Q: What does MACE-MPA-0 (machine-learned potential) give for the Ce-Pt-In compound CePtIn (space group P$\bar{6}$2m)?
A: The unit cell volume is 206.7 Å³ and the number of formula units Z is 3.

Q: What does MACE-MPA-0 (machine-learned potential) give for Nb$_5$CN$_4$ (space group P$\bar{6}$m2)?
A: The unit cell volume (10 atoms) is 110.8 Å³.

Q: What does HSEsol give for In$_2$Te$_2$S (space group Imm2)?
A: The unit cell volume (Z = 2) is 324.0 Å³.

Task: estimate the DFT-LDA result for Bi$_4$Al$_4$GaInP$_2$ (space group Cm).
Answer: unit cell volume (24 atoms) 663.1 Å³ and volume per atom 27.63 Å³

Task: estimate the HSE06 hybrid DFT result for tantalum cobalt aluminum arsenide (Ta$_2$Co$_2$AlAs) (space group Pmm2).
Answer: unit cell volume 90.23 Å³, number of formula units Z 1 and volume per atom 15.04 Å³

Task: estimate the MACE-MPA-0+D3(BJ) (machine-learned potential) result for tungsten molybdenum selenide (WMoSe$_4$) (space group Pmma).
Answer: unit cell volume 247.2 Å³ and number of formula units Z 2

Q: What does PET-OMat-S (machine-learned potential) give for magnesium gallium nitride (Mg$_3$Ga$_2$N$_4$) (space group C2/c)?
A: The unit cell volume is 422.0 Å³, the number of formula units Z is 4 and the volume per atom is 11.72 Å³.

Q: What does r2SCAN meta-GGA give for the Cs-Li-Sn compound Cs$_3$LiSn$_4$ (space group Cmcm)?
A: The unit cell volume is 1467 Å³ and the number of formula units Z is 4.